Simulation summary

## tetragonal ScCo4Sb2 (scandium cobalt antimonide) [P42/mnm]
DFT (r2SCAN) results
resistivity × MFP, worst axis: 50.3 ×10⁻¹⁶ Ω m²
transport spin polarization P_t: 57 %

## monoclinic KAgZn3O4 (potassium silver zinc oxide) [Cm]
DFT (PBEsol) results
lowest Γ-point phonon frequency excluding acoustic modes (imaginary reported as negative): -73.36 cm⁻¹

## orthorhombic Yb2BeSi3 (ytterbium beryllium silicide) [Fmmm]
DFT (r2SCAN) results
resistivity × MFP, worst axis: 23.3 ×10⁻¹⁶ Ω m²

## trigonal Sn2S2SeTe [P3m1]
r²SCAN+D3(BJ) results
lowest Γ-point phonon frequency excluding acoustic modes (imaginary reported as negative): 23.30 cm⁻¹

## CaAlPO [Pmc21]
DFT (r2SCAN) results
electron effective mass m*: 0.33 m0

## triclinic FeTcF6 (iron technetium fluoride) [P-1]
hybrid DFT (HSE06) results
theoretical minimum direct band gap: 3.13 eV

## orthorhombic RbPbSb (rubidium lead antimonide) [Pnma]
r²SCAN+rVV10 results
EFG tensor eigenvalue V_zz for Sb: -14.1 ×10²¹ V/m²
(V_xx − V_yy)/V_zz at the Sb site: 0.39
size of the Sb NMR quadrupolar coupling C_Q: 185 MHz
Sb NQR frequency ν_NQR (highest line): 54.0 MHz

## β-Ba(OH)2, electron carriers
r²SCAN + SOC results
absolute Seebeck coefficient S(T = 300 K) at doping level N = 1e+18 cm⁻³: -388 uV/K
absolute Seebeck coefficient S(T = 300 K) at doping level N = 1e+19 cm⁻³: -199 uV/K
absolute Seebeck coefficient S(T = 300 K) at doping level N = 1e+20 cm⁻³: -61 uV/K

## Y2PtGeRu2O12 [P312], start: r²SCAN
G0W0 from r²SCAN results
G0W0 quasiparticle band gap (r2SCAN starting point): 1.75 eV
splitting between majority- and minority-spin conduction band minima in r²SCAN-based G0W0: 0.00 eV
quasiparticle spin splitting of the VB edge in r²SCAN-based G_0W_0: 0.00 eV

## Sr2Cu3InSn4 [P-4m2]
DFT (r2SCAN) results
electronic density of states N(E_F) with SO coupling: 0.29 per eV per atom

## monoclinic B2F4 [P21/c]
r²SCAN+rVV10 results
energy above the hull (EAH): 137 meV atom⁻¹
cohesive energy (E_coh): 5.23 eV atom⁻¹
D_calc: 2.27 g/cm^3
measured: B2F4 (monoclinic, P21/c): density 1.92 g/cm³ (calculated from crystal structure)

## orthorhombic Ac-Rh-Al compound AcRh2Al5 [Immm]
DFT (r2SCAN) results
actinium 6d occupation number per atom: 2.2
centroid of the occupied Ac 6d PDOS (E_F = 0): -2.54 eV
actinium 5f occupation number per atom: 0.4
centroid of the occupied Ac 5f PDOS (E_F = 0): -2.74 eV
rhodium 4d occupation number per atom: 8.5
centroid of the occupied Rh 4d PDOS (E_F = 0): -3.04 eV

## orthorhombic Ca-In compound Ca3In11 [Immm]
DFT (r2SCAN) results
unscreened free-electron (Drude) plasma energy: 4.59 eV
smallest principal value of unscreened ħω_p: 4.34 eV
lowest volume plasmon energy E_p: 11.18 eV
plasmonic figure of merit −ε′/ε″ at 633 nm: 0.38
solar absorptance of an opaque sample: 29 %
VLT (10 nm film): 14 %

## CdZn4S2Se3 [R3m]
r²SCAN-L results
cell volume per atom: 22.7 Å3/atom

## tetragonal HgCdGeSe4 [I-4]
r²SCAN+rVV10 results
K/G: 2.12
longitudinal sound velocity: 3.15 km s⁻¹
sound velocity v_T (shear mode): 1.69 km s⁻¹
average speed of sound: 1.89 km s⁻¹
Debye temperature: 189 K
minimum lattice thermal conductivity κ_min: 0.41 W/m·K

## Pd4BiSb [C2/m]
hybrid DFT (HSE06) results
theoretical fundamental gap including spin–orbit effects: 0.00 eV

## monoclinic DyMoO4Cl [C2/m]
DFT (r2SCAN) results
Fröhlich coupling constant α for electrons: 3.81
electron polaron binding energy E_p: 190 meV
polaron-renormalized electron effective mass: 3.6 m0
average energy of the polar longitudinal-optic modes: 47 meV

## W(110)/N-terminated MoN(11−20) stack
r²SCAN+rVV10 results
work of separation: 3.75 J m⁻²
metal–substrate work of adhesion W_a (not exceeding 2σ_metal): 3.75 J m⁻²
contact angle: 92.3 deg
interfacial distance: 1.21 Å

## monoclinic Rb3Bi2PuS6 (rubidium bismuth plutonium sulfide) [C2/m]
hybrid DFT (HSE06) results
theoretical minimum direct band gap: 2.71 eV

## hexagonal Sc3Ag3Ge2Si [P-62m]
DFT (r2SCAN) results
intensity reflection coefficient at 450 nm: 48 %
intensity reflection coefficient at 550 nm: 50 %
intensity reflection coefficient at 633 nm: 48 %
intensity reflection coefficient at 650 nm: 48 %

## tetragonal CaMnCuGe2 (calcium manganese copper germanide) [I-4m2]
DFT (r2SCAN) results
mean net atomic charge of Ca from Bader analysis: 1.41 e
mean net atomic charge of Mn from Bader analysis: 0.55 e
mean net atomic charge of Cu from Bader analysis: -0.19 e
mean net atomic charge of Ge from Bader analysis: -0.89 e

## orthorhombic YRh2B (yttrium rhodium boride) [Cmcm]
DFT (r2SCAN) results
theoretical electronic band gap: 0.00 eV

## rhombohedral Ti4Pt3NiGe4 (titanium platinum nickel germanide) [R3m], V_Ti (q = 0) (site 3 of 4), relative to the pure elements, supercell of 36 atoms
MACE-MPA-0 (machine-learned potential) results
formation enthalpy: 2.96 eV

## rhombohedral Zr-Pd-Al compound ZrPd4Al3 [R-3m]
DFT (r2SCAN) results
mean net atomic charge of Zr from Bader analysis: 1.73 e
mean net atomic charge of Pd from Bader analysis: -1.74 e
mean net atomic charge of Al from Bader analysis: 1.75 e

## V3B2(201) (P4/mbm) on top of Bi2MoO6(100) (Pca21)
r²SCAN+rVV10 results
remark: this method failed a lab check: work of separation
work of separation: 2.83 J m⁻²

## alpha-quartz SiO2 [P3221], Hf_Si-S_O complex
DFT (r2SCAN) results
(+1/0) CTL above the VBM: 1.31 eV

## triclinic MgGaAlSeS2Te [P1], ε_biax = +0.8% in the (001) plane
DFT-LDA results
cell volume per atom: 24.4 Å3/atom

## hexagonal SrAuAs (strontium gold arsenide) [P63/mmc]
DFT (r2SCAN) results
minimum Au–As interatomic distance: 2.59 Å
minimum Sr–Au interatomic distance: 3.35 Å

## P63mc Ru7B3(10-10) on I4/mmm Ba4As2O(001)
r²SCAN+rVV10 with HSE06 band edges results
remark: this method failed a lab check: a barrier's change between two metals on one substrate
n-SBH: 0.08 eV
p-SBH: 1.05 eV

## hexagonal SrCu2Ge (strontium copper germanide) [P63/mmc]
DFT (r2SCAN) results
unscreened free-electron (Drude) plasma energy: 4.87 eV
smallest principal value of unscreened ħω_p: 3.20 eV
lowest volume plasmon energy E_p: 12.19 eV
plasmonic figure of merit −ε′/ε″ at 633 nm: 0.34
solar absorptance of an opaque sample: 45 %
VLT (10 nm film): 40 %

## rhombohedral Mg3VBr8 (magnesium vanadium bromide) [R-3m]
r²SCAN+U+rVV10 results
in-plane electron effective mass m*_ab: 2.0 m0
c-axis electron effective mass: 2.6 m0

## trigonal AlGa3P3Sb [P3m1]
DFT (PBEsol) results
cell volume per atom: 22.1 Å3/atom